According to r2SCAN, orthorhombic CaSn [Cmcm] has a vibrational entropy at 50 K of 11.0 J/(mol K), a vibrational entropy at 100 K of 31.8 J/(mol K), a vibrational entropy at 200 K of 61.4 J/(mol K), a vibrational entropy at 298 K of 80.4 J/(mol K), a vibrational entropy at 600 K of 114.8 J/(mol K) and a vibrational entropy at 1000 K of 140.0 J/(mol K). Measurements on it find a standard entropy of 70.7 J/(mol K) (298 K). According to r2SCAN, hexagonal HoPdZn [P-62m] has a vibrational entropy at 50 K of 19.5 J/(mol K), a vibrational entropy at 100 K of 54.0 J/(mol K), a vibrational entropy at 200 K of 99.9 J/(mol K), a vibrational entropy at 298 K of 128.7 J/(mol K), a vibrational entropy at 600 K of 180.3 J/(mol K) and a vibrational entropy at 1000 K of 218.4 J/(mol K). At the r²SCAN+U level, rhombohedral Fe2(PO4)3 [R-3c] shows a vibrational entropy at 50 K of 29 J/(mol K), a vibrational entropy at 100 K of 95 J/(mol K), a vibrational entropy at 200 K of 228 J/(mol K), a vibrational entropy at 298 K of 337 J/(mol K), a vibrational entropy at 600 K of 575 J/(mol K) and a vibrational entropy at 1000 K of 774 J/(mol K). According to r2SCAN, monoclinic Ga2AlCrS6 [C2/c] has a vibrational entropy at 50 K of 17 J/(mol K), a vibrational entropy at 100 K of 67 J/(mol K), a vibrational entropy at 200 K of 171 J/(mol K), a vibrational entropy at 298 K of 253 J/(mol K), a vibrational entropy at 600 K of 415 J/(mol K) and a vibrational entropy at 1000 K of 540 J/(mol K). According to r2SCAN, rhombohedral ZrTiN2 [R-3m] has a vibrational entropy at 50 K of 2.0 J/(mol K), a vibrational entropy at 100 K of 13.2 J/(mol K), a vibrational entropy at 200 K of 43.6 J/(mol K), a vibrational entropy at 298 K of 70.8 J/(mol K), a vibrational entropy at 600 K of 131.2 J/(mol K) and a vibrational entropy at 1000 K of 180.0 J/(mol K). At the r²SCAN+U+rVV10 level, KFeBr3 [Pnma] shows a vibrational entropy at 50 K of 33.0 J/(mol K), a vibrational entropy at 100 K of 89.0 J/(mol K), a vibrational entropy at 200 K of 165.0 J/(mol K), a vibrational entropy at 298 K of 213.0 J/(mol K), a vibrational entropy at 600 K of 299.0 J/(mol K) and a vibrational entropy at 1000 K of 362.0 J/(mol K). According to r²SCAN+U, rhombohedral In2AlMoO6 [R3] has a vibrational entropy at 50 K of 8 J/(mol K), a vibrational entropy at 100 K of 37 J/(mol K), a vibrational entropy at 200 K of 109 J/(mol K), a vibrational entropy at 298 K of 176 J/(mol K), a vibrational entropy at 600 K of 325 J/(mol K) and a vibrational entropy at 1000 K of 446 J/(mol K). According to r²SCAN+U, ZnNiGeO4 [P4122] has a vibrational entropy at 50 K of 4.2 J/(mol K), a vibrational entropy at 100 K of 23.1 J/(mol K), a vibrational entropy at 200 K of 71.4 J/(mol K), a vibrational entropy at 298 K of 116.9 J/(mol K), a vibrational entropy at 600 K of 220.5 J/(mol K) and a vibrational entropy at 1000 K of 304.5 J/(mol K). At the r2SCAN level, tetragonal La3V2N6 [I4/mmm] shows a vibrational entropy at 50 K of 14 J/(mol K), a vibrational entropy at 100 K of 58 J/(mol K), a vibrational entropy at 200 K of 152 J/(mol K), a vibrational entropy at 298 K of 232 J/(mol K), a vibrational entropy at 600 K of 400 J/(mol K) and a vibrational entropy at 1000 K of 535 J/(mol K). At the r2SCAN level, orthorhombic Sc3FeC4 [Immm] shows a vibrational entropy at 50 K of 2.4 J/(mol K), a vibrational entropy at 100 K of 18.4 J/(mol K), a vibrational entropy at 200 K of 71.2 J/(mol K), a vibrational entropy at 298 K of 122.4 J/(mol K), a vibrational entropy at 600 K of 237.6 J/(mol K) and a vibrational entropy at 1000 K of 333.6 J/(mol K). At the r2SCAN level, monoclinic CaLa2HfO6 [P21/c] shows a vibrational entropy at 50 K of 20 J/(mol K), a vibrational entropy at 100 K of 68 J/(mol K), a vibrational entropy at 200 K of 162 J/(mol K), a vibrational entropy at 298 K of 238 J/(mol K), a vibrational entropy at 600 K of 394 J/(mol K) and a vibrational entropy at 1000 K of 518 J/(mol K). At the r2SCAN level, monoclinic SrAuScS3 [P21/m] shows a vibrational entropy at 50 K of 22.8 J/(mol K), a vibrational entropy at 100 K of 66.6 J/(mol K), a vibrational entropy at 200 K of 142.8 J/(mol K), a vibrational entropy at 298 K of 196.2 J/(mol K), a vibrational entropy at 600 K of 297.0 J/(mol K) and a vibrational entropy at 1000 K of 372.6 J/(mol K). At the r2SCAN level, cubic VMo3 [Fm-3m] shows a vibrational entropy at 50 K of 4.0 J/(mol K), a vibrational entropy at 100 K of 24.0 J/(mol K), a vibrational entropy at 200 K of 70.4 J/(mol K), a vibrational entropy at 298 K of 105.2 J/(mol K), a vibrational entropy at 600 K of 171.6 J/(mol K) and a vibrational entropy at 1000 K of 222.0 J/(mol K). At the r²SCAN+rVV10 level, monoclinic ZrSnF6 [P2/c] shows a vibrational entropy at 50 K of 18.4 J/(mol K), a vibrational entropy at 100 K of 58.4 J/(mol K), a vibrational entropy at 200 K of 140.8 J/(mol K), a vibrational entropy at 298 K of 204.8 J/(mol K), a vibrational entropy at 600 K of 332.8 J/(mol K) and a vibrational entropy at 1000 K of 432.0 J/(mol K). At the r2SCAN level, CaZrO3 [R3c] shows a vibrational entropy at 50 K of 4.0 J/(mol K), a vibrational entropy at 100 K of 20.0 J/(mol K), a vibrational entropy at 200 K of 61.5 J/(mol K), a vibrational entropy at 298 K of 98.0 J/(mol K), a vibrational entropy at 600 K of 174.5 J/(mol K) and a vibrational entropy at 1000 K of 235.5 J/(mol K). In the lab, CaZrO3 (perovskite, Pnma) shows a standard entropy of 100.08 J/(mol K) (298.15 K). At the r²SCAN+rVV10 level, trigonal Pd3As2S8 [P-3m1] shows a vibrational entropy at 50 K of 52 J/(mol K), a vibrational entropy at 100 K of 134 J/(mol K), a vibrational entropy at 200 K of 280 J/(mol K), a vibrational entropy at 298 K of 387 J/(mol K), a vibrational entropy at 600 K of 599 J/(mol K) and a vibrational entropy at 1000 K of 762 J/(mol K). According to r²SCAN+rVV10, monoclinic cesium plutonyl chloride (Cs2PuO2Cl4) [C2/m] has a vibrational entropy at 50 K of 75.6 J/(mol K), a vibrational entropy at 100 K of 163.8 J/(mol K), a vibrational entropy at 200 K of 284.4 J/(mol K), a vibrational entropy at 298 K of 362.7 J/(mol K), a vibrational entropy at 600 K of 510.3 J/(mol K) and a vibrational entropy at 1000 K of 622.8 J/(mol K). At the r²SCAN+U level, MnGeO4 [Cmmm] shows a vibrational entropy at 50 K of 1.2 J/(mol K), a vibrational entropy at 100 K of 11.4 J/(mol K), a vibrational entropy at 200 K of 45.0 J/(mol K), a vibrational entropy at 298 K of 79.8 J/(mol K), a vibrational entropy at 600 K of 163.8 J/(mol K) and a vibrational entropy at 1000 K of 235.2 J/(mol K). According to r2SCAN, YAu2 [I4/mmm] has a vibrational entropy at 50 K of 27.0 J/(mol K), a vibrational entropy at 100 K of 63.6 J/(mol K), a vibrational entropy at 200 K of 110.4 J/(mol K), a vibrational entropy at 298 K of 139.2 J/(mol K), a vibrational entropy at 600 K of 190.8 J/(mol K) and a vibrational entropy at 1000 K of 228.9 J/(mol K). At the r²SCAN+U level, tetragonal Ba10MnRu4O20 [I4/mmm] shows a vibrational entropy at 50 K of 74 J/(mol K), a vibrational entropy at 100 K of 256 J/(mol K), a vibrational entropy at 200 K of 616 J/(mol K), a vibrational entropy at 298 K of 896 J/(mol K), a vibrational entropy at 600 K of 1456 J/(mol K) and a vibrational entropy at 1000 K of 1890 J/(mol K). At the r²SCAN+U level, orthorhombic ZnFeF4 [Cmmm] shows a vibrational entropy at 50 K of 9.6 J/(mol K), a vibrational entropy at 100 K of 39.0 J/(mol K), a vibrational entropy at 200 K of 100.8 J/(mol K), a vibrational entropy at 298 K of 148.8 J/(mol K), a vibrational entropy at 600 K of 245.4 J/(mol K) and a vibrational entropy at 1000 K of 320.4 J/(mol K). According to r²SCAN+rVV10, orthorhombic Rb3TaS4 [Pnma] has a vibrational entropy at 50 K of 64.8 J/(mol K), a vibrational entropy at 100 K of 146.4 J/(mol K), a vibrational entropy at 200 K of 256.0 J/(mol K), a vibrational entropy at 298 K of 327.2 J/(mol K), a vibrational entropy at 600 K of 461.6 J/(mol K) and a vibrational entropy at 1000 K of 562.4 J/(mol K). According to r2SCAN, cubic Ga4AsP3 [P-43m] has a vibrational entropy at 50 K of 18.4 J/(mol K), a vibrational entropy at 100 K of 63.2 J/(mol K), a vibrational entropy at 200 K of 150.4 J/(mol K), a vibrational entropy at 298 K of 216.8 J/(mol K), a vibrational entropy at 600 K of 348.0 J/(mol K) and a vibrational entropy at 1000 K of 447.2 J/(mol K). At the r²SCAN+U level, monoclinic GdV(PO4)2 [C2] shows a vibrational entropy at 50 K of 12 J/(mol K), a vibrational entropy at 100 K of 48 J/(mol K), a vibrational entropy at 200 K of 126 J/(mol K), a vibrational entropy at 298 K of 196 J/(mol K), a vibrational entropy at 600 K of 356 J/(mol K) and a vibrational entropy at 1000 K of 496 J/(mol K). According to r2SCAN, orthorhombic Rb4K3Au3O2 [Immm] has a vibrational entropy at 50 K of 180 J/(mol K), a vibrational entropy at 100 K of 331 J/(mol K), a vibrational entropy at 200 K of 516 J/(mol K), a vibrational entropy at 298 K of 630 J/(mol K), a vibrational entropy at 600 K of 835 J/(mol K) and a vibrational entropy at 1000 K of 988 J/(mol K). According to r²SCAN+rVV10, monoclinic Cs2Ba3Cu2Sb2S10 [C2/m] has a vibrational entropy at 50 K of 124 J/(mol K), a vibrational entropy at 100 K of 302 J/(mol K), a vibrational entropy at 200 K of 560 J/(mol K), a vibrational entropy at 298 K of 732 J/(mol K), a vibrational entropy at 600 K of 1053 J/(mol K) and a vibrational entropy at 1000 K of 1292 J/(mol K). At the r2SCAN level, trigonal ZnIrTeO6 [P-31c] shows a vibrational entropy at 50 K of 10.8 J/(mol K), a vibrational entropy at 100 K of 41.4 J/(mol K), a vibrational entropy at 200 K of 108.0 J/(mol K), a vibrational entropy at 298 K of 167.4 J/(mol K), a vibrational entropy at 600 K of 300.6 J/(mol K) and a vibrational entropy at 1000 K of 409.5 J/(mol K). According to r2SCAN, monoclinic NiCr5S8 [P2/m] has a vibrational entropy at 50 K of 15 J/(mol K), a vibrational entropy at 100 K of 78 J/(mol K), a vibrational entropy at 200 K of 228 J/(mol K), a vibrational entropy at 298 K of 344 J/(mol K), a vibrational entropy at 600 K of 574 J/(mol K) and a vibrational entropy at 1000 K of 749 J/(mol K). According to r2SCAN, monoclinic sodium antimony disulfide (NaSbS2) [C2/c] has a vibrational entropy at 50 K of 18.8 J/(mol K), a vibrational entropy at 100 K of 52.4 J/(mol K), a vibrational entropy at 200 K of 105.6 J/(mol K), a vibrational entropy at 298 K of 142.0 J/(mol K), a vibrational entropy at 600 K of 209.2 J/(mol K) and a vibrational entropy at 1000 K of 259.6 J/(mol K). At the r²SCAN+U level, trigonal MgFeIrO6 [P-31c] shows a vibrational entropy at 50 K of 7.2 J/(mol K), a vibrational entropy at 100 K of 30.6 J/(mol K), a vibrational entropy at 200 K of 93.6 J/(mol K), a vibrational entropy at 298 K of 153.0 J/(mol K), a vibrational entropy at 600 K of 285.3 J/(mol K) and a vibrational entropy at 1000 K of 394.2 J/(mol K). At the r²SCAN+U level, monoclinic Ba2CrO4 [P21/c] shows a vibrational entropy at 50 K of 23.8 J/(mol K), a vibrational entropy at 100 K of 69.3 J/(mol K), a vibrational entropy at 200 K of 143.5 J/(mol K), a vibrational entropy at 298 K of 198.1 J/(mol K), a vibrational entropy at 600 K of 307.3 J/(mol K) and a vibrational entropy at 1000 K of 393.4 J/(mol K). According to r2SCAN, cubic TiMnPtAl [F-43m] has a vibrational entropy at 50 K of 5.2 J/(mol K), a vibrational entropy at 100 K of 23.6 J/(mol K), a vibrational entropy at 200 K of 66.4 J/(mol K), a vibrational entropy at 298 K of 99.6 J/(mol K), a vibrational entropy at 600 K of 165.2 J/(mol K) and a vibrational entropy at 1000 K of 215.2 J/(mol K).